Calculated properties

Compound & Space group & Case & Method & Remark & Result \\
\hline
MnGe2 & I4/mcm, No. 140 & - & DFT (r2SCAN) & - & number of electrons in occupied 3d states per Mn atom 5.9; barycentre of the filled part of the Mn 3d band referenced to the Fermi energy -2.26 eV; number of electrons in occupied 4s states per Ge atom 1.5; barycentre of the filled part of the Ge 4s band referenced to the Fermi energy -8.22 eV; number of electrons in occupied 4p states per Ge atom 2.7; barycentre of the filled part of the Ge 4p band referenced to the Fermi energy -3.75 eV \\
Ta3Al2C & P4132, No. 213 & - & DFT (r2SCAN) & - & tantalum electric field gradient (Vzz) -39.6 ×10²¹ V/m²; Ta quadrupolar asymmetry parameter ηQ 0.90; absolute value of eQV_zz/h at the tantalum nucleus 3035 MHz; highest Ta NQR frequency 593 MHz; aluminum electric field gradient (Vzz) -1.17 ×10²¹ V/m²; Al quadrupolar asymmetry parameter ηQ 0.00 \\
Y2Pd2In & C2/c, No. 15 & - & DFT (r2SCAN) & - & width of the energy range where the principal components of Re ε differ in sign 0.00 eV; average interband dielectric loss factor ε″ over the 800–2500 nm band 41 \\
Mg3Os2P2 & Cmcm, No. 63 & - & DFT (r2SCAN) & - & enthalpy of formation -0.32 eV atom⁻¹ \\
ordered Ca4Sb0.5As2.5 & I-4, No. 82 & - & r²SCAN+rVV10 & metallic, and in good metals electrons carry most of the heat & B/G ratio 2.11; compressional wave velocity 4.60 km/s; speed of sound (transverse waves) 2.48 km/s; average sound speed v_avg 2.77 km/s; Debye temp. 279 K; κ_min 0.61 W/m-K \\
Ta2NbAsN2 & Amm2 & - & DFT-LDA & - & mean atomic volume 12.6 Å^3/atom \\
NaAg(NO2)2 & Fdd2 & - & DFT (r2SCAN) & - & sodium electric field gradient (Vzz) 0.35 ×10²¹ V/m²; Na quadrupolar asymmetry parameter ηQ 0.12; absolute value of eQV_zz/h at the sodium nucleus 0.877 MHz; highest Na NQR frequency 0.439 MHz; silver electric field gradient (Vzz) -14.2 ×10²¹ V/m²; Ag quadrupolar asymmetry parameter ηQ 0.38 \\
Mg2Rh3Zn & Cmmm & - & DFT (r2SCAN) & metallic, and in good metals electrons carry most of the heat & B/G ratio 2.06; compressional wave velocity 5.41 km/s; speed of sound (transverse waves) 2.93 km/s; average sound speed v_avg 3.27 km/s; Debye temp. 403 K; κ_min 1.1 W/m-K \\
AgZn2GaS4 & Aem2, No. 39 & - & hybrid DFT (HSE06) & - & mean atomic volume 20.8 Å^3/atom \\
Lu3TaO7 & C2221, No. 20 & - & DFT (r2SCAN) & - & wavenumber of the highest-lying longitudinal polar phonon 913 cm-1 \\
AcAu2In2 & I4/mmm, No. 139 & - & DFT (r2SCAN) & - & C_abs/V of a small sphere in water (400–700 nm) 17 μm²/μm³; C_abs/V of a small sphere in water (700–1350 nm) 6.7 μm²/μm³ \\
CdMnPtO6 & P-31c, No. 163 & - & DFT (r2SCAN) & - & unsigned on-site spin magnetic moment (Mn, w/ SOC) 2.40 μ_B; unsigned on-site spin magnetic moment (Pt, w/ SOC) 0.38 μ_B; unsigned on-site spin magnetic moment (O, w/ SOC) 0.16 μ_B; total spin magnetization with SOC 1.26 μB per formula unit \\
arsenopyrite-type RhP2 & P21/c, No. 14 & - & DFT (r2SCAN) & - & rhodium electric field gradient (Vzz) 7.80 ×10²¹ V/m²; Rh quadrupolar asymmetry parameter ηQ 0.91 \\
CsNdS2 & P63/mmc, No. 194 & evaluated at temperature T = 300 K & r²SCAN+rVV10 & - & lattice thermal conductivity along the a axis within a single 100 nm grain 3.0 W/m-K; intragranular κ_lat along the b axis (grain size 100 nm) 3.0 W/m-K; κL along c in a single 100 nm grain 1.4 W/m-K \\
Ca3Ti5O12 & C2/c, No. 15 & - & r²SCAN+U & - & linear pressure coefficient of Eg -16.5 meV/GPa; calculated derivative of the band gap with respect to ln V 2.03 eV; calculated change in the smallest direct energy gap per unit volumetric strain 2.09 eV; d ln M/d ln V 0.17; inverse volume compressibility 123 GPa \\
TlBe2(BO3)F2(10-14) surface & R32, No. 155 & O termination above Be, from the bulk band edges & hybrid DFT (HSE06) & - & surface ionisation energy 8.05 eV \\